Simulation summary

orthorhombic Cu2CdSiTe2Se2 (space group Fmm2), Cd-site Li
functional: HSE06
(-1/0) acceptor level above the valence band: 0.04 eV
(-1/0) acceptor level below the conduction band: 1.14 eV

BaC6 (space group P63/mmc)
functional: r2SCAN
volumetric mass density: 4.06 g/cc
E_hull (compound itself excluded from the hull): -33 meV/atom
cohesive energy Ec: 6.96 eV atom⁻¹
DOS at the Fermi level: 0.21 per eV per atom

cubic NaCaIrH6 (space group F-43m)
functional: r2SCAN
sodium electric field gradient (Vzz): 0.00 ×10²¹ V/m²
calcium electric field gradient (Vzz): 0.00 ×10²¹ V/m²
iridium electric field gradient (Vzz): 0.00 ×10²¹ V/m²
hydrogen electric field gradient (Vzz): 1.17 ×10²¹ V/m²
ηQ(H): 0.13
magnitude of the H quadrupole coupling constant: 0.081 MHz

Y3Mg3AgZn2 (space group P-62m)
functional: r2SCAN
atomic volume: 23 Å^3/atom

monoclinic Na3AgU2Te6 (space group C2/m)
functional: r2SCAN+rVV10
formation enthalpy: -0.9 eV atom⁻¹

monoclinic RaCo2(PO4)2·H2O (space group C2)
functional: r2SCAN+U
b-axis hole mass mh,b: 9.3 m₀
effective mass of holes normal to the (100) plane: 28 m₀

Rb4CdP2 (space group R-3m)
functional: PBEsol
remark: without LO-TO splitting
highest-frequency Γ mode without LO–TO splitting: 341 cm⁻¹

WTeSe (space group P63/mmc), chemically disordered alloy
functional: HSE06
theoretical energy gap including spin-orbit interaction: 1.31 eV
theoretical minimum direct band gap: 1.72 eV
theoretical band gap bowing parameter: 0.02 eV

orthorhombic NaAlSiO4 (space group Pca21)
functional: HSE06
theoretical band gap: 6.5 eV

monoclinic HgZn2Se3 (space group Cc)
functional: r2SCAN+rVV10
maximum acousto-optical figure of merit n⁶p²/(ρv³) for longitudinal sound waves: 24.09 10⁻¹⁵ s³/kg
highest value of the Brillouin figure n⁷p²/(ρv): 113.7 10⁻⁹ m² s/kg
pressure coefficient of the mean refractive index: -10.20 10⁻³ per GPa
highest photoelastic stress coefficient: 24.7 per TPa

orthorhombic ordered Mg0.5Zn0.5S (space group Pmn21), electrons as charge carriers
functional: r2SCAN + SOC
thermopower at room temperature for a doping level of 1e+18 cm⁻³: -315 μV K⁻¹
thermopower at room temperature for a doping level of 1e+19 cm⁻³: -137 μV K⁻¹
thermopower at room temperature for a doping level of 1e+20 cm⁻³: -37 μV K⁻¹

tetragonal HfNi2Si2 (space group I4/mmm), at 20 GPa
functional: HSEsol
theoretical band gap: 0.0 eV

C40 TiSi2 (space group P6222)
functional: r2SCAN
Tc assuming an effective Coulomb repulsion μ* of 0.10: 0.46 K
Tc assuming an effective Coulomb repulsion μ* of 0.16: 0.00 K

rhombohedral Ca2PdAl3 (space group R-3m)
functional: r2SCAN
calcium electric field gradient (Vzz): 0.13 ×10²¹ V/m²
ηQ(Ca): 0.00
magnitude of the Ca quadrupole coupling constant: 0.127 MHz
highest pure quadrupole resonance frequency of calcium: 0.027 MHz
palladium electric field gradient (Vzz): -0.16 ×10²¹ V/m²
ηQ(Pd): 0.00

tetragonal CsNaTe (space group P4/nmm), Te-site F
functional: r2SCAN+rVV10 with HSE06 band edges
300 K emission peak width (FWHM) for capture of a VBM hole by the 0 charge state: 0.37 eV

orthorhombic MgRh3 (space group Imm2)
functional: r2SCAN
real relative permittivity (n² − k²) at 633 nm: -15
ε2 at 633 nm: 33

trigonal BaCa2P2 (space group P-3m1)
functional: r2SCAN+rVV10
remark: without LO-TO splitting
highest-frequency Γ mode without LO–TO splitting: 253 cm⁻¹

orthorhombic FePd3 (space group Pmmn)
functional: r2SCAN
mean Bader atomic volume of iron: 10.8 Å³
mean Bader atomic volume of palladium: 15.6 Å³

orthorhombic TaPd3Rh5 (space group Imm2)
functional: r2SCAN
formation enthalpy: -0.2 eV atom⁻¹

trigonal BiTeF (space group P3m1), uniaxial [11-20] strain of +0.8%
functional: rVV10
atomic volume: 26 Å^3/atom

monoclinic Sr2Ir2Ga (space group C2/c)
functional: r2SCAN
DOS at the Fermi level: 0.47 per eV per atom

amorphous SiO2-K2O-B2O3 (19.4 mol% K2O and 9.7 mol% B2O3, balance SiO2)
functional: r2SCAN+rVV10
remark: a learned potential made the glass
average B Born effective charge Z*: 2.10 e
average K Born effective charge Z*: 1.18 e
average O Born effective charge Z*: -1.58 e
average Si Born effective charge Z*: 3.02 e

Ga2AsS4 (space group P4/nnc)
functional: r2SCAN
remark: has imaginary modes
phonon ω_min (imaginary modes negative): -32 cm⁻¹
max. phonon frequency: 407 cm⁻¹

tetragonal PdBe12 (space group I4/mmm)
functional: r2SCAN
Pd 4d contribution to N(EF) in states per eV per Pd atom: 0.16